{"compound": "Ti2VO4", "space_group": "Fdd2", "method": "r²SCAN+U", "surface oxygen vacancy formation energy [eV]": 6.08}